First-principles data

DFT-r2SCAN predicts that Y2CCl [#166] has a calculated electronic band gap of 0.00 eV.
r2SCAN+rVV10 gives thallium silver gallium fluoride (Tl2AgGaF6) [#148] a density ρ of 7.51 g/cm³, an E_hull (compound itself excluded from the hull) of -19 meV atom⁻¹ and a cohesive energy of the solid of 3.87 eV per atom.
HSEsol predicts that barium aluminum selenide (BaAl2Se4) [#66] has a calculated electronic band gap of 3.97 eV.
DFT-HSE06 predicts that PtS2 (platinum(IV) sulfide) [#58] has a calculated electronic band gap of 0.00 eV. Measurements on PtS2 (P-3m1) find a band gap of 0.95 eV.